Calculations on intermetallic MoPd$_{2}$Zn in P4/mmm, no. 123 with r2SCAN yield a volume of the conventional unit cell of 57.80 Å³ and a number of atoms in the cell of 4.

With r2SCAN, we obtain for Cr2C in Pnnm a cell volume (6 atoms) of 63.54 Å³.

Calculations on Cd$_{4}$PbS$_{4}$Se in R3m, no. 160 with PBEsol yield a unit cell volume (hexagonal axes) of 806.9 Å³ and a number of atoms in the cell of 30.

With r2SCAN, we obtain for intermetallic Sc$_{2}$Mg$_{7}$ in R3m, no. 160 a cell volume V (hexagonal axes) of 1256 Å³, a number of atoms in the cell of 54 and a volume per atom of 23.25 Å³.

Calculations on Ba$_{2}$GdSbO$_{6}$ double perovskite with PBEsol yield a unit cell volume of 605.4 Å³ and a number of formula units Z of 4.

With r2SCAN, we obtain for CdZnSi2P4 in I-4 a unit cell volume (16 atoms) of 321.1 Å³.

Calculations on RuAsSe in P2$_{1}$/c, no. 14 with PBEsol yield a unit cell volume of 207.5 Å³ and a number of atoms in the cell of 12.

With r2SCAN, we obtain for LaAuSb in P63/mmc a unit cell volume of 325.4 Å³ and a number of formula units Z of 4.